1. Sc2RhGa (P4/mmm): r2SCAN avg. Bader charge (Sc) 1.51 e, avg. Bader charge (Rh) -1.77 e, avg. Bader charge (Ga) -1.26 e
2. ZrNiAl (P-62m): r2SCAN compression modulus 148 GPa
3. ZnMnAl4Se8 (P-4), at 600 K: r²SCAN+rVV10 Λ_median of heat-carrying phonons 49 nm, median group velocity of heat-carrying phonons 2.3 km/s, median lifetime of heat-carrying phonons 18 ps
4. RuCoCu4Au3 (No. 44): PBEsol density of states within about 0.4 eV of the Fermi energy 0.755 states/eV per atom, spin polarization around the Fermi energy -37.99 %, largest local spin magnetic moment μ_spin 1.800 μ_B
5. BaZrV2O8 (No. 164): PBEsol+U (remark: doubtful) mh* (harmonic average over directions) 2.099 mₑ
6. BaSnRuO6 (No. 163): r²SCAN shifted to the HSE06 gap refractive index extrapolated to infinite wavelength 2.27, ε_inf 5.16, refractive index at a wavelength of 589 nm 2.49, birefringence in the long-wavelength limit 0.208, double refraction for 589 nm light 0.315, E_onset (direct absorption, α = 1/μm) 1.74 eV
7. C8H13N2O5P (No. 7): r²SCAN+rVV10 formation energy -0.50 eV atom⁻¹
8. Bi2O2(SO4) (No. 15): r2SCAN avg. Bader charge (Bi) 2.05 e, avg. Bader charge (S) 4.08 e, avg. Bader charge (O) -1.36 e
9. 4H-SiC–a-Nb0.8Sc0.2O2.3 interface: r2SCAN (remark: a learned potential made the glass) insulator mass density ρ 3.40 g/cc, relative permittivity of the insulating film at optical frequencies 3.50
10. Pt2Al3 (No. 164), +2.4% uniaxial strain along [0001]: PBEsol density of states within about 0.2 eV of the Fermi energy 0.170 states/eV per atom, energy relative to the unstrained structure 6.871 meV/atom, uniaxial stress (tension positive) 5.672 GPa
11. CrPd14Bi (No. 123): r2SCAN net magnetic moment μ 0.18 μ_B/atom
12. CeNiGa (No. 62): r2SCAN avg. Bader charge (Ce) 1.20 e, avg. Bader charge (Ni) -0.79 e, avg. Bader charge (Ga) -0.41 e
13. Sr3Zn4Ga2 (No. 12): r2SCAN unscreened Drude ħω_p 3.83 eV, smallest eigenvalue of the unscreened plasma frequency tensor 3.15 eV, lowest-energy plasmon 11.07 eV, LSPR quality factor −ε′/ε″ (λ = 633 nm) 1.3, solar absorptance at zero transmittance 34 %, luminous transmittance of a 10 nm thick film 51 %
14. corundum-type indium sesquioxide, (0001) surface plane, 9.7 Å film: SevenNet-l3i5 (machine-learned potential) surface energy γ 0.99 J m⁻²
15. AcZnIO6 (No. 149): r²SCAN+SOC valence-band spin splitting Δv 62 meV, conduction-band spin splitting Δc 0.00 meV
16. La6Mg2CO (No. 225): r2SCAN volume-normalised absorption cross-section of a small spherical particle in water over 400–700 nm 26 μm²/μm³, volume-normalised absorption cross-section of a small spherical particle in water over 700–1350 nm 7.0 μm²/μm³